First-principles data

crystal	symmetry	theory	result
ScMgAg4	Cmmm	r²SCAN	ΔE_hull 26 meV per atom; E_coh 3.07 eV atom⁻¹; DOS(EF) 0.52 per eV per atom; bare electronic specific heat coefficient γ 7.38 mJ/(mol K²); calculated density 7.63 g/cm3
PbSe2	Pa-3	r²SCAN+rVV10	vib. entropy (50 K) 39.0 J/(mol K); vib. entropy (100 K) 76.2 J/(mol K); vib. entropy (200 K) 122.7 J/(mol K); vib. entropy (298 K) 151.5 J/(mol K); vib. entropy (600 K) 203.1 J/(mol K); vib. entropy (1000 K) 241.2 J/(mol K)